Simulation summary

- (100)-oriented CdC₁₂N₂H₁₀Br₂ surface (P-1, #2), outermost layer Br, subsurface H, from the bulk band edges: HSE surface ionization energy 7.5 eV
- (100)-oriented F4 In2 Mg1 surface (C2/c, #15), outermost layer In, subsurface F, from the bulk band edges: r²SCAN surface electron affinity (EA) 2.5 eV
- P2 S7 (P-1, #2): r²SCAN+rVV10 average frequency weighted by the P partial VDOS 395 1/cm, average frequency weighted by the S partial VDOS 246 1/cm
- As4 Co1 Ni3 Y2 (P-4m2, #115): r²SCAN+SOC orbital contribution to the Co magnetic moment with spins oriented along the c axis 0.060 μ_B, Co orbital moment for magnetization along the a axis 0.049 μ_B